* Ag2InGaSSe3 (P1, no. 1): LDA unit cell volume (8 atoms) 194.0 Å³, volume per atom 24.25 Å³
* ScInF6 (Fm-3m, no. 225): HSE unit cell volume 546.2 Å³, number of formula units Z 4, volume per atom 17.07 Å³
* barium iridate (BaIrO3) (Cmcm, no. 63): r²SCAN unit cell volume (60 atoms) 820.8 Å³
* GaBAsSb (R3m, no. 160): GGA-PBE unit cell volume (hexagonal axes, Z = 3) 245.1 Å³
* Ca23PdHf4O32 (Cmmm): r²SCAN unit cell volume 1720 Å³, number of atoms in the cell 120
* Rb4Co2W2N7 (P-1, no. 2): r²SCAN unit cell volume (30 atoms) 582.3 Å³, volume per atom 19.41 Å³
* Cs4Te3Se (Pm, no. 6): PET-OMat-S (machine-learned potential) volume of the unit cell 373.3 Å³, number of formula units Z 1, volume per atom 46.67 Å³
* Mg2HfZrO6 (R3, no. 146): MACE-MPA-0 (machine-learned potential) cell volume (hexagonal axes) 358.2 Å³, number of formula units Z 3
* BaCaAs2 (P-6m2): GGA-PBEsol cell volume 121.9 Å³, number of atoms in the cell 4
* RhSiTe (P21/c): HSEsol unit-cell volume 221.2 Å³, number of atoms in the cell 12
* CeIr2B2C (I4/mmm, no. 139): GGA-PBEsol unit cell volume (12 atoms) 150.1 Å³, volume per atom 12.51 Å³
* SrSiF6 (R-3): r²SCAN volume of the conventional unit cell (hexagonal axes) 328.7 Å³, number of formula units Z 3, volume per atom 13.70 Å³
* Cd3Be2Se4Te (R3m, no. 160): HISS+SOC conventional cell volume (hexagonal axes) 746.3 Å³, number of atoms in the cell 30
* indium(I) iodide (InI) (F-43m, no. 216): GGA-PBEsol cell volume V 456.1 Å³, number of formula units Z 4, volume per atom 57.01 Å³
* 3C-silicon carbide: GGA-PBE unit cell volume 84.53 Å³, number of formula units Z 4
* Zr8B5AsN4 (P6_3/mmc, no. 194): GGA-PBEsol cell volume V (Z = 2) 441.0 Å³, volume per atom 12.25 Å³